TbHoO2(CN2) (space group P3m1) by r²SCAN shifted to the HSE06 gap -> ordinary-ray index of refraction at a wavelength of 589 nm 1.86, c-axis refractive index at 589 nm 2.22